Simulation summary

According to hybrid DFT (HSE06), MoRh5 (P-62m) has a unit cell volume of 81.95 Å³ and a number of atoms in the cell of 6.
According to DFT (r2SCAN), Li2Ag2HgF6 (C2/m) has a unit cell volume of 289.5 Å³ and a number of atoms in the cell of 22.
At the DFT (r2SCAN) level, BeBCN3 (P63/m) shows a unit cell volume of 113.9 Å³ and a number of formula units Z of 2.
At the DFT (r2SCAN) level, CdSc2O (R3m) shows a unit cell volume (hexagonal axes, Z = 3) of 200.1 Å³ and a volume per atom of 16.67 Å³.
According to DFT (r2SCAN), MgY2Ag (P21/m) has a unit cell volume (Z = 2) of 208.7 Å³.
At the PET-OMat-S (machine-learned potential) level, TiCrMn (I4mm) shows a unit cell volume (Z = 2) of 76.02 Å³.
According to DFT-PBEsol, Sr8Sn6SiGe (Fmm2) has a unit cell volume of 2057 Å³ and a number of formula units Z of 4.
According to vdW-DF2, ZrPtS3Te (P3m1) has a unit cell volume of 153.0 Å³ and a number of atoms in the cell of 6.